Calculations on electron carriers in monoclinic Ca3MoO6 (P21/c) with HSE06+SOC yield a peak τ-scaled power factor σS²/τ at 300 K under the constraint abs(S) ≥ 100 μV K⁻¹ of 13 ×10¹⁰ W/(m K² s). Calculations on monoclinic Y3Au2Sn4 (C2/m) with r²SCAN yield an imaginary dielectric function ε2 (interband only) at 0.5 eV of 46, an imaginary dielectric function ε2 (interband only) at 0.75 eV of 41, an imaginary dielectric function ε2 (interband only) at 1 eV of 31, an imaginary dielectric function ε2 (interband only) at 1.25 eV of 21, an imaginary dielectric function ε2 (interband only) at 1.5 eV of 18 and an imaginary dielectric function ε2 (interband only) at 2 eV of 17.